DFT results

Formula & Symmetry & Method & γ$_{surf}$ [J/m2] \\
\hline
(001)-oriented DySbZr surface & I4/mmm & r2SCAN & 0.88 \\